DFT results

Sc3InHf2S10 (I4_1/amd); r²SCAN+rVV10; total magnetic moment 0.00 μB/formula unit
TiPdCoGa (F-43m); HSE12s (remark: other calculations of this phase find no net moment); magnetic moment per formula unit 1.88 μB
Al2TiO5 (P2/m); DFT-r2SCAN; magnetic moment per formula unit 0.00 μB
Fe2CoNi (P4/mmm); DFT-PBE; magnetic moment 7.80 μB per formula unit
CoCuBe2 (Fm-3m); DFT-r2SCAN; total magnetic moment 0.00 μB/formula unit
GeAs2Te2 (R-3m); r²SCAN+rVV10; net magnetic moment 0.00 μB per formula unit
LaCuZnP2 (P3m1); DFT-r2SCAN; net moment per formula unit 0.00 μB
BiZrF7 (P21); DFT-r2SCAN; total magnetic moment per formula unit 0.00 μB
Ca2OClF (I-4m2); DFT-r2SCAN; magnetic moment 0.00 μB/formula unit
ThOsSi3 (I4mm); DFT-r2SCAN; magnetic moment 0.00 μB/formula unit
MgV2O4 (C2/c); r²SCAN+U; total spin moment per formula unit 0.00 μB
Li2CuSn (F-43m); DFT-r2SCAN; net magnetic moment 0.00 μB/formula unit
YBi2IrO8 (Cmmm); DFT-r2SCAN; net magnetic moment 0.00 μB per formula unit
NaFeCrO5 (P21); r²SCAN+U; net magnetic moment 0.00 μB per formula unit
KFePdF6 (Pmma); r²SCAN+U; total magnetic moment 0.00 μB/formula unit
RbPbF3 (R3c); r²SCAN+rVV10; net moment 0.00 μB/formula unit
Ba3AgAuO5 (C2/c); DFT-r2SCAN; net moment per formula unit 0.00 μB
LiCo2CrO4 (P2/m); r²SCAN+U; magnetic moment 9.00 μB/formula unit
Cu2FeSiSe4 (I-42m); DFT-r2SCAN; magnetic moment per formula unit 0.00 μB
PbFe2HfO6 (Pmn2_1); r²SCAN+rVV10 (remark: not the ground state); total magnetic moment per formula unit 10.0 μB
Ti2Ag (P63/mmc); DFT-PBE (remark: another spin order may be lower); net magnetisation per formula unit 1.75 μB
KAg3Ru2(SO4)6 (P-1); DFT-r2SCAN; magnetic moment 0.00 μB per formula unit
Cs2SnO3 (Cmcm); r²SCAN+rVV10; net magnetic moment 0.00 μB per formula unit
NiPtCl6 (R-3); DFT-HSE06 (remark: other calculations of this phase find no net moment); total magnetic moment 2.0 μB/formula unit